[r²SCAN+rVV10] film of CaSO4(001) (Cmcm) on CaF2(111) (Fm-3m): W_sep = 0.617 J m-2, minimum interfacial distance = 2.13 Å, interfacial dipole energy = 0.0216 eV
[r²SCAN+rVV10] P3121 Te(10-10) on R-3m AgScO2(01-12): W_sep = 0.39 J m-2, minimum interfacial distance = 2.82 Å, interfacial dipole energy = 0.05 eV